{"formula": "trigonal TiNb₃C₂P₂", "sg": "P3m1", "xc": "MACE-MPA-0 (machine-learned potential)", "cell volume V [Å³]": 107.2, "number of formula units Z": 1, "volume per atom [Å³]": 13.40}
{"formula": "CoAsTe", "sg": "P213", "xc": "r²SCAN+rVV10", "conventional cell volume (Z = 4) [Å³]": 212.3}
{"formula": "Li3TaZn2As4", "sg": "I-42m", "xc": "HSEsol", "cell volume V [Å³]": 396.4, "number of formula units Z": 2}
{"formula": "trigonal NbMoSnC", "sg": "P3̄m1", "xc": "DFT-r2SCAN", "cell volume V (Z = 2) [Å³]": 122.4}
{"formula": "tetragonal Nb₅Si₃ (pentaniobium trisilicide)", "sg": "I4/mcm", "xc": "PET-OMAD-S (machine-learned potential)", "conventional cell volume [Å³]": 506.8, "number of atoms in the cell": 32}
{"formula": "arcanite (potassium sulphate)", "xc": "DFT-PBE", "unit cell volume [Å³]": 459.5, "number of formula units Z": 4, "volume per atom [Å³]": 16.41}
{"formula": "rhombohedral Bi₃AlO₆", "sg": "R3", "xc": "DFT-PBE", "unit-cell volume (hexagonal axes, 30 atoms) [Å³]": 438.8, "volume per atom [Å³]": 14.63}
{"formula": "Sr2Pt3AgAs4", "sg": "P-4m2", "xc": "DFT-r2SCAN", "cell volume V [Å³]": 204.4, "number of atoms in the cell": 10}
{"formula": "YPdHgGe2", "sg": "F222", "xc": "optPBE-vdW", "volume of the unit cell (20 atoms) [Å³]": 410.7}
{"formula": "beta-silver telluride", "sg": "P2₁/c", "xc": "PET-OMat-S (machine-learned potential)", "cell volume V [Å³]": 282.0, "number of formula units Z": 4}
{"formula": "tetragonal NaMgSb", "sg": "P4/nmm", "xc": "r²SCAN+rVV10", "unit cell volume (Z = 2) [Å³]": 162.5, "volume per atom [Å³]": 27.08}
{"formula": "In2Ga2AlN5", "sg": "C2", "xc": "DFT-r2SCAN", "unit cell volume (20 atoms) [Å³]": 254.3, "volume per atom [Å³]": 12.72}